tetragonal Ti<sub>5</sub>NiPd<sub>4</sub> (space group P4/mmm, #123) | r2SCAN meta-GGA | permittivity at 633 nm (ε1): -3.7 | permittivity at 633 nm (ε2): 15
CaPd6Sb (space group P4/mmm) | r2SCAN meta-GGA | permittivity at 633 nm (ε1): -4.0 | permittivity at 633 nm (ε2): 25
tetragonal SrAu<sub>2</sub>GaAl (space group P4/nmm, #129) | r2SCAN meta-GGA | permittivity at 633 nm (ε1): -18 | permittivity at 633 nm (ε2): 16
orthorhombic Y<sub>2</sub>NiPd (space group Pmn2<sub>1</sub>, #31) | r2SCAN meta-GGA | permittivity at 633 nm (ε1): -3.0 | permittivity at 633 nm (ε2): 19
Pd2Zn5 (space group C2/c) | r2SCAN meta-GGA | permittivity at 633 nm (ε1): -14 | permittivity at 633 nm (ε2): 11
hexagonal SrRh<sub>6</sub>Sb<sub>4</sub> (space group P-6m2, #187) | r2SCAN meta-GGA | permittivity at 633 nm (ε1): 5.9 | permittivity at 633 nm (ε2): 21
hexagonal LaNi<sub>2</sub>Ga<sub>3</sub> (space group P6/mmm, #191) | r2SCAN meta-GGA | permittivity at 633 nm (ε1): -3.1 | permittivity at 633 nm (ε2): 15
CaLa2N (space group P-3m1) | r2SCAN+rVV10 | permittivity at 633 nm (ε1): -5.3 | permittivity at 633 nm (ε2): 7.0
Ir2InB2 (space group Fddd) | r2SCAN meta-GGA | permittivity at 633 nm (ε1): 11 | permittivity at 633 nm (ε2): 13
tetragonal gadolinium tetraboride (space group P4/mbm, #127) | r2SCAN meta-GGA | permittivity at 633 nm (ε1): 1.7 | permittivity at 633 nm (ε2): 9.4
tetragonal Sc<sub>5</sub>Ru<sub>4</sub>Zn (space group P4/mmm, #123) | r2SCAN meta-GGA | permittivity at 633 nm (ε1): 5.0 | permittivity at 633 nm (ε2): 11
tetragonal SrNiAgGe (space group P4/nmm, #129) | r2SCAN meta-GGA | permittivity at 633 nm (ε1): -6.2 | permittivity at 633 nm (ε2): 10
monoclinic Cu<sub>2</sub>Au<sub>8</sub>Zn (space group C2/m, #12) | r2SCAN meta-GGA | permittivity at 633 nm (ε1): -11 | permittivity at 633 nm (ε2): 5.6
orthorhombic Cu<sub>8</sub>As<sub>2</sub>P (space group Immm, #71) | r2SCAN meta-GGA | permittivity at 633 nm (ε1): -6.3 | permittivity at 633 nm (ε2): 18
tetragonal VMo<sub>2</sub>Al (space group P4<sub>2</sub>/mmc, #131) | r2SCAN meta-GGA | permittivity at 633 nm (ε1): 3.5 | permittivity at 633 nm (ε2): 31
monoclinic Ba<sub>6</sub>PSe<sub>2</sub>Br<sub>3</sub> (space group C2/m, #12) | r2SCAN+rVV10 | permittivity at 633 nm (ε1): 2.4 | permittivity at 633 nm (ε2): 0.31